First-principles data

formula; space group; method; result
InGaAsP; No. 25; r²SCAN; "unit-cell volume 96.68 Å³; number of formula units Z 1"
PdPtAu2Sn6; No. 14; r²SCAN; "unit-cell volume (Z = 2) 456.2 Å³; volume per atom 22.81 Å³"
InGa4AlP6; P3m1; PET-MAD-S 1.6 (machine-learned potential); unit-cell volume (12 atoms) 254.2 Å³
TbHTe; No. 187; r2SCAN+rVV10; "unit-cell volume 58.17 Å³; number of atoms in the cell 3"